Calculated properties

BiIrO4 (space group C2/c) / DFT-r2SCAN (remark: may be too low, without LO-TO splitting) / largest phonon frequency in the Brillouin zone: 743 cm^-1
BaScBi (space group I4/mmm) / r²SCAN+rVV10 / ε″ (interband, 0.5 eV): 18 / ε″ (interband, 0.75 eV): 14 / ε″ (interband, 1 eV): 9.6 / ε″ (interband, 1.25 eV): 8.0 / ε″ (interband, 1.5 eV): 6.9 / ε″ (interband, 2 eV): 9.6
tetragonal silver mercuric iodide, p-type conduction / HSE06+SOC / thermoelectric power (TEP) at 600 K with doping of 1e+18 per cubic centimetre: 613 μV K⁻¹ / thermoelectric power (TEP) at 600 K with doping of 1e+19 per cubic centimetre: 416 μV K⁻¹ / thermoelectric power (TEP) at 600 K with doping of 1e+20 per cubic centimetre: 228 μV K⁻¹ / thermoelectric power (TEP) at 600 K with doping of 1e+21 per cubic centimetre: 81 μV K⁻¹
rhombohedral Zn3InAlS6 (space group R3m, No. 160) / rVV10 (remark: without LO-TO splitting) / top zone-centre optical mode: 397 cm^-1
CaFe12B6 (space group R-3m) / DFT-r2SCAN / mean atomic volume: 11 Å³/atom
hexagonal Sr3SbBO3 (space group P6_3/mmc, No. 194), p-type conduction / r²SCAN+SOC / thermoelectric power (TEP) at 600 K with doping of 1e+18 per cubic centimetre: 748 μV K⁻¹ / thermoelectric power (TEP) at 600 K with doping of 1e+19 per cubic centimetre: 551 μV K⁻¹ / thermoelectric power (TEP) at 600 K with doping of 1e+20 per cubic centimetre: 357 μV K⁻¹ / thermoelectric power (TEP) at 600 K with doping of 1e+21 per cubic centimetre: 184 μV K⁻¹
orthorhombic Ba(VO)2F8·H2O (space group Fdd2, No. 43) / DFT-HSE06 / mean atomic volume: 20 Å³/atom
α-trimagnesium dibismuthide (space group P-3m1, No. 164), interstitial Li (Li_i), growth conditions giving the lowest defect formation energy / r²SCAN+rVV10 with HSE06 band edges / formation energy (charge +1, Fermi level at VBM): 0.30 eV / formation energy (charge 0, Fermi level at VBM): 0.54 eV
monoclinic ZnSiAsP (space group Cc, No. 9), (010) surface / DFT-r2SCAN / surface formation energy: 0.9 J m-2
cubic La12Co6Al (space group Im-3, No. 204) / DFT-r2SCAN / g(EF): 0.82 per eV per atom
monoclinic K2Re3C2N2Se5 (space group P2_1/c, No. 14) / DFT-r2SCAN / energy above the convex hull: 4 meV per atom / cohesive energy Ec: 4.98 eV/atom / ρ: 5.36 g/cm^3 / spin-orbit-corrected formation energy per atom: -0.547 eV/atom
triclinic C8H12BiCu2I5N4 (space group P-1, No. 2) / r²SCAN+rVV10 / mean atomic volume: 17 Å³/atom